Calculated properties

Within r2SCAN, orthorhombic HfPtZn2 intermetallic in Cmcm, orthorhombic is found to have a states at the Fermi level per eV per atom of its element (Hf 5d) of 0.53, a states at the Fermi level per eV per atom of its element (Pt 5d) of 0.13 and a states at the Fermi level per eV per atom of its element (Zn 3d) of 0.008.

Within r2SCAN, CoNi2AuAl4 in R-3m is found to have a states at the Fermi level per eV per atom of its element (Co 3d) of 0.48, a states at the Fermi level per eV per atom of its element (Ni 3d) of 0.29, a states at the Fermi level per eV per atom of its element (Au 5d) of 0.062 and a states at the Fermi level per eV per atom of its element (Al 3p) of 0.15.

Within r2SCAN, CsCl-type YTl in Pm-3m, cubic is found to have a states at the Fermi level per eV per atom of its element (Y 4d) of 0.99, a states at the Fermi level per eV per atom of its element (Tl 6s) of 0.061 and a states at the Fermi level per eV per atom of its element (Tl 6p) of 0.27.

Within r2SCAN, Y3NiIn3Si2 in P-62m is found to have a states at the Fermi level per eV per atom of its element (Y 4d) of 0.65, a states at the Fermi level per eV per atom of its element (Ni 3d) of 0.84, a states at the Fermi level per eV per atom of its element (In 5s) of 0.084, a states at the Fermi level per eV per atom of its element (In 5p) of 0.24 and a states at the Fermi level per eV per atom of its element (Si 3p) of 0.22.